First-principles data

| crystal | case | functional | Sommerfeld coefficient γ with spin-orbit coupling [mJ/(mol K²)] | expt. |
|---|---|---|---|---|
| white tin (tin) | mu star: 0.09 | PBEsol with spin-orbit coupling, with the coupling to phonons | 1.93 | Sommerfeld coefficient 1.84 mJ/(mol K²) (low-temperature specific heat) |